Task: estimate the DFT-LDA result for a neutral Bi monovacancy (site 1 of 2) in Ca₈Bi₅S (calcium bismuth sulfide) [I4̄] (supercell size: 28 atoms) (remark: doubtful: the average over energy may be far from the value at the Fermi level itself, and can even change the other way).
Answer: density of states within about 0.4 eV of the Fermi energy 0.129 states/eV per atom

Task: estimate the DFT (r2SCAN) result for Sn substituting for Tl in PdAgTl2Cl6 [Fm-3m] (1 in 8).
Answer: density of states within about 0.4 eV of the Fermi energy 0.260 states/eV per atom

Task: estimate the DFT (PBEsol) result for MoCr5AlGa [P-4m2] (2 + 2 superlattice).
Answer: density of states within about 0.4 eV of the Fermi energy 0.656 states/eV per atom

Task: estimate the DFT (r2SCAN) result for Ag₅Te₂Se [C2/c] (+2.4% (001) biaxial strain, out-of-plane dimension fixed) (remark: doubtful: the average over energy may be far from the value at the Fermi level itself, and can even change the other way).
Answer: density of states within about 0.4 eV of the Fermi energy 0.407 states/eV per atom

Q: What does HSEsol give for Ag on the Zn site (next to 2 Ge and 1 Zn) in La₂Zn₃Ge (lanthanum zinc germanide) [Pmm2] (1-in-12 replacement)?
A: The density of states within about 0.4 eV of the Fermi energy is 0.618 states/eV per atom.

Q: What does SG4 give for Pd₁₅AgSn₄ intermetallic [P4/mmm]?
A: The density of states within about 0.4 eV of the Fermi energy is 0.644 states/eV per atom.

Task: estimate the DFT (PBEsol) result for Mg₂TaPd₃ intermetallic [P4/mmm].
Answer: density of states within about 0.4 eV of the Fermi energy 0.446 states/eV per atom

Task: estimate the DFT (PBEsol) result for B substituting for C (next to 4 Si) in WSi2C3 [P3m1] (1 in 12).
Answer: density of states within about 0.4 eV of the Fermi energy 0.301 states/eV per atom

Q: What does mBEEF give for RuNiCu4 [P4/mmm]?
A: The density of states within about 0.4 eV of the Fermi energy is 0.734 states/eV per atom.

Q: What does DFT (PBEsol) give for indium antimonide [Cmcm] (-1% biaxial strain parallel to (010))?
A: The density of states within about 0.4 eV of the Fermi energy is 0.378 states/eV per atom, the E(ε) − E(0) is 1.962 meV atom⁻¹ and the average in-plane normal stress (+ tensile, − compressive) is -0.898 GPa.

Q: What does DFT (PBEsol) give for Zr substituting for Cu (next to 8 Cu) in beta1-Cu3Al [Fm-3m] (1 in 24)?
A: The density of states within about 0.4 eV of the Fermi energy is 0.387 states/eV per atom.

Q: What does MS-B86bl give for MnH2 [I4/mmm] (remark: not the ground state)?
A: The density of states within about 0.4 eV of the Fermi energy is 0.367 states/eV per atom and the highest spin moment of any atom is 3.182 μ_B.

Task: estimate the DFT (PBEsol) result for a neutral Zn monovacancy (next to 5 Ni, 8 Zn and 1 Zr) in ZrNi₅Zn₇ intermetallic [C2] (supercell size: 26 atoms).
Answer: density of states within about 0.4 eV of the Fermi energy 0.593 states/eV per atom

Task: estimate the BEEF-vdW result for a neutral Cu monovacancy (site 2 of 3) in La₂Cu₄Zn₃In intermetallic [P4̄m2] (supercell size: 30 atoms).
Answer: density of states within about 0.4 eV of the Fermi energy 0.700 states/eV per atom

Q: What does DFT (PBEsol) give for Mn on the Si site in Fe₅B₂Si [I4/mcm] (1-in-4 replacement) (remark: doubtful: it relaxed to a cell whose proportions differ from the given one's by over 8%)?
A: The density of states within about 0.4 eV of the Fermi energy is 0.912 states/eV per atom, the spin polarisation of the electronic states near the Fermi level is -35.82 %, the net spin magnetic moment per cell is 28.26 μ_B and the highest spin moment of any atom is 1.876 μ_B.

Q: What does DFT-LDA give for a neutral Si interstitial in Zr3TiWSi3 [P-6c2] (32-atom cell)?
A: The density of states within about 0.4 eV of the Fermi energy is 0.536 states/eV per atom.

Task: estimate the WC result for HfTaO₄ (hafnium tantalum oxide) [P4/nmm].
Answer: density of states within about 0.4 eV of the Fermi energy 0.667 states/eV per atom

Q: What does vdW-DF-C09 give for Hg on the In site (14-fold site) in LaY₂In₃ intermetallic [P4/mmm] (1-in-12 replacement)?
A: The density of states within about 0.4 eV of the Fermi energy is 0.666 states/eV per atom.

Q: What does DFT-LDA give for a neutral native Cl interstitial in La₄InCl₅ (lanthanum indium chloride) [P1̄] (supercell size: 30 atoms)?
A: The density of states within about 0.4 eV of the Fermi energy is 0.422 states/eV per atom.

Q: What does DFT (r2SCAN) give for NbWRe₂Te₈ (niobium tungsten rhenium telluride) [Pmm2]?
A: The density of states within about 0.4 eV of the Fermi energy is 0.463 states/eV per atom.

Q: What does DFT (PBEsol) give for vanadium aluminum carbide MAX phase?
A: The density of states within about 0.4 eV of the Fermi energy is 0.534 states/eV per atom.

Q: What does optB86b-vdW give for NbVAl intermetallic [Imma]?
A: The density of states within about 0.4 eV of the Fermi energy is 0.911 states/eV per atom.

Task: estimate the DFT (PBEsol) result for Sc8Te3S [I4mm].
Answer: density of states within about 0.4 eV of the Fermi energy 0.955 states/eV per atom

Task: estimate the hybrid DFT (HSE06) result for Sc₃PdSn₂ intermetallic [P4/mmm].
Answer: density of states within about 0.4 eV of the Fermi energy 0.568 states/eV per atom

Task: estimate the optB88-vdW result for Y₆As₂P₃Te [C2/m].
Answer: density of states within about 0.4 eV of the Fermi energy 0.206 states/eV per atom

Q: What does SCAN give for LaRh6Ge4 [P-6m2]?
A: The density of states within about 0.4 eV of the Fermi energy is 0.378 states/eV per atom.

Q: What does SCAN give for Ni₅B₂ (nickel boride) [Cmmm] (FM)?
A: The density of states within about 0.4 eV of the Fermi energy is 0.650 states/eV per atom, the spin polarisation of the electronic states near the Fermi level is -29.49 % and the highest spin moment of any atom is 0.791 μ_B.

Q: What does N12 give for LaZr₂Ga₂ intermetallic [I4/mmm]?
A: The density of states within about 0.4 eV of the Fermi energy is 1.189 states/eV per atom.

Task: estimate the r2SCAN+D3(BJ)-ATM result for VTa₄HfC₆ (vanadium tantalum hafnium carbide) [P3̄m1].
Answer: density of states within about 0.4 eV of the Fermi energy 0.337 states/eV per atom

Task: estimate the WC result for Hg on the Zn site in MnZnGa₂ intermetallic [P4/mmm] (1-in-8 replacement).
Answer: density of states within about 0.4 eV of the Fermi energy 0.318 states/eV per atom, net spin magnetic moment per cell 0.000 μ_B and highest spin moment of any atom 3.260 μ_B

Q: What does DFT-LDA give for Ti on the Zr site in Zr₂Pd₉Zn intermetallic [P4/mmm] (1-in-4 replacement)?
A: The density of states within about 0.4 eV of the Fermi energy is 0.526 states/eV per atom.

Task: estimate the SOGGA result for Ag₄S₃ (silver sulfide) [I4₁/amd].
Answer: density of states within about 0.4 eV of the Fermi energy 0.391 states/eV per atom